formula  symmetry  theory  result  measured
F2 O4 Rb1 S1 Sb1  No. 33  r2SCAN meta-GGA  n (E ∥ a) 1.607; refractive index for light polarized along the b axis 1.690; refractive index for light polarized along the c axis 1.590  -
B4 S7 Sn1  No. 31  r2SCAN meta-GGA  n (E ∥ a) 2.746; refractive index for light polarized along the b axis 2.662; refractive index for light polarized along the c axis 2.569  -
B2 Ca2 Ge1 O7  No. 113  r2SCAN meta-GGA  no 1.776; refractive index for light polarized along the c axis 1.745  -
Ag2 Be1 Si1 Te4  No. 82  r2SCAN meta-GGA  no 3.022; refractive index for light polarized along the c axis 2.991  -
Tl2CdSnTe4  I-42m  r²SCAN and r²SCAN+rVV10  no 3.363; refractive index for light polarized along the c axis 3.529  -
elemental sulfur  No. 154  r²SCAN and r²SCAN+rVV10  no 2.006; refractive index for light polarized along the c axis 2.901  S (orthorhombic, Fddd): refractive index 2.04 (at 589 nm, single value), refractive index 2.04 (at 589 nm, anisotropic crystal)
Be1 Se2 Zn1  No. 26  r2SCAN meta-GGA  n (E ∥ a) 2.417; refractive index for light polarized along the b axis 2.440; refractive index for light polarized along the c axis 2.456  -
LiC5H3O2N4·2H2O  P1  r²SCAN and r²SCAN+rVV10  refractive index n for polarisation along θ = 76° from z, φ = 42° from x 1.423; refractive index n for polarisation along θ = 28° from z, φ = 159° from x 1.742; refractive index n for polarisation along θ = 66° from z, φ = −54° from x 1.784  -